- C12H8N2O4 (P-1), at 4 GPa: r²SCAN+D3(BJ) (remark: doubtful) direction-averaged hole mass m_h (harmonic mean) 4.712 m_0
- GeH3BCl5NSi (P2_1/m, no. 11), at 3 GPa: r²SCAN+D3(BJ) direction-averaged hole mass m_h (harmonic mean) 2.019 m_0
- Ca2SF2 (P-3m1, no. 164): TASK (remark: doubtful) direction-averaged hole mass m_h (harmonic mean) 1.276 m_0
- Ge2H12B2N2 (P21/c): LDA (remark: doubtful) direction-averaged hole mass m_h (harmonic mean) 1.984 m_0
- Ga4Al3P6As (R3m, no. 160), +0.5% biaxial strain in the (10-10) plane: r²SCAN direction-averaged hole mass m_h (harmonic mean) 0.350 m_0, energy relative to the unstrained structure 0.541 meV per atom, average in-plane stress (tensile positive) 0.901 GPa
- Cd5S2Se2Te (Imm2, no. 44): r²SCAN+rVV10 (remark: doubtful) direction-averaged hole mass m_h (harmonic mean) 0.290 m_0
- cubic SrSnO3, -1.5% biaxial strain in the (111) plane: PBEsol (remark: doubtful) direction-averaged hole mass m_h (harmonic mean) 1.000 m_0
- In6GaP7 (R3, no. 146): PBEsol direction-averaged hole mass m_h (harmonic mean) 0.130 m_0